Computed values

crystal, space group, case, method, result
orthorhombic PbSnFe, #46, spins ferromagnetic, r2SCAN+rVV10, net magnetic moment 0.90 μB per atom
monoclinic HgPbSrO2Cl2, #8, -, r²SCAN, distance to the next valence band 0.66 eV
monoclinic Ag2LiPd3O6, #10, -, GGA-PBEsol, bulk modulus 124 GPa
TiTaCr4, F-43m, -, LAK, density of states within about 0.2 eV of the Fermi level 0.519 states/eV per atom
orthorhombic Al7Fe2MgLa, #55, -, r²SCAN, elastic constant (C11) 159 GPa; elastic constant (C12) 39.7 GPa; elastic constant (C13) 50.7 GPa; elastic constant (C22) 166 GPa; elastic constant (C23) 62.1 GPa; elastic constant (C33) 154 GPa
hexagonal GaMnLa3Se7, #173, -, r2SCAN with spin–orbit coupling, magnetic anisotropy constant -0.068 MJ/m³; magnetic anisotropy energy -0.13 meV per magnetic atom
rhombohedral ScSbTe3, #160, -, r2SCAN+D3, computed excess of a free layer's least direct gap over its band gap 0.02 eV; depth of a free layer's highest filled level below the vacuum's 5.27 eV; step in the vacuum level across a free layer 1.30 eV; computed excess of a free layer's band gap over the crystal's 0.46 eV; net moment of a free layer 0 μB per nm²
tetragonal Zn4MgTe5, #82, -, HSE06, computed least direct gap 2.42 eV; computed band gap with spin-orbit coupling 2.11 eV
BaPb5, P6/mmm, -, HSE06, volume 33.2 Å³ per atom
tetragonal In3CuP2S2, #115, at 300 K, r²SCAN, frequency below which heat is carried (50%) 37 cm-1; frequency below which heat is carried (90%) 87 cm-1
hexagonal Co, #191, -, r²SCAN, absorption of a small sphere in water (400 to 700 nm) 11 μm²/μm³; absorption of a small sphere in water (700 to 1350 nm) 3.3 μm²/μm³
orthorhombic Ag2SrAsS4, #23, -, HSE06, computed band gap 0.00 eV
K4UO2(PO4)2, P42/nmc, -, G0W0 with spin-orbit coupling, computed band gap 6.25 eV
monoclinic RhScO3, #14, -, HSE06, computed least direct gap 3.44 eV; computed band gap with spin-orbit coupling 3.35 eV
"Fm-3m Pd(100) on a Pm-3m ScPd3(100) substrate, fit 2", -, -, r2SCAN+rVV10, work of separation 4.68 J/m²; shortest distance across 2.78 Å; contact potential 1.01 eV
hexagonal Ag2Ti, #191, -, r²SCAN, formation energy 0.12 eV per atom
triclinic Zr3Y4O12, #2, -, HSE06, computed least direct gap 6.01 eV; computed band gap with spin-orbit coupling 5.87 eV; density 5.45 g/cm³; energy above competing phases -14 meV/atom
orthorhombic ZnCa2AsN, #69, -, HSE06, formation energy -0.85 eV per atom
orthorhombic Ag6Ni5Mn, #71, -, BLYP, density of states within about 0.4 eV of the Fermi level 1.041 states/eV per atom; spin polarisation near the Fermi level -25.23 %; largest spin moment on one atom 3.726 μB
P6_3/mmc Ti2AlC(0001) on a Cmcm Ta3N5(001) substrate, -, -, r2SCAN+rVV10, shortest distance across 2.07 Å; interface dipole 1.56 eV
orthorhombic Al4PtSc, #63, -, r²SCAN, computed band gap with spin-orbit coupling 0.00 eV
Nd(SO4)(OH), P21/c, "H vacancy, in the growth that favours it most", r2SCAN with HSE06 band edges, formation energy with Fermi level at valence band top (charge +1) 0.34 eV; formation energy with Fermi level at valence band top (charge 0) 1.59 eV; formation energy with Fermi level at valence band top (charge -1) 3.94 eV
SrCeO2I, Cmcm, -, HSE06, sizes of the largest moments within atomic spheres (Ce) 0.92 μB
Fm-3m ThO2(111)/R-3c Al2O3(0001) heterojunction, -, -, r2SCAN+rVV10 with HSE06 band edges, valence offset (film less substrate) 0.296 eV; conduction offset (film less substrate) -1.87 eV
ZrW3N6, P63/mcm, -, r²SCAN, volume 11.9 Å³ per atom
tetragonal SnZn4Pt3Sr2, #115, -, r²SCAN, permittivity at 633 nm (ε1) -6.5; permittivity at 633 nm (ε2) 20
tetragonal Al9Hf2Sc, #123, -, r²SCAN, volume 16.8 Å³ per atom
orthorhombic SnNi, #63, -, PBEsol+DMFT, largest lasting moment of a d shell in the paramagnet 0.044 μB; largest instantaneous moment of a d shell 0.957 μB; mass enhancement of the quasiparticles 1.223
Pt9ZnIn2, P4/mmm, -, r²SCAN, quadrupole coupling size (In) 10.8 MHz; highest NQR line (In) 1.80 MHz
rhombohedral SnSbSe3, #160, -, r2SCAN+rVV10, mean Bader basin volume (Sn) 20.5 Å³; mean Bader basin volume (Sb) 22.2 Å³; mean Bader basin volume (Se) 29.7 Å³
trigonal MnCaTe2, #164, -, r2SCAN+rVV10, energy above hull 60 meV/atom; cohesive energy 3.86 eV/atom; density 5.16 g/cm³; formation energy with spin-orbit coupling -1.178 eV/atom
orthorhombic TiCoCuS4, #74, -, r²SCAN, sunlight absorbed by an opaque piece 59 %; daylight through a 10 nm film 30 %; width of hyperbolic range 0.00 eV; mean interband ε2 from 800 to 2500 nm 12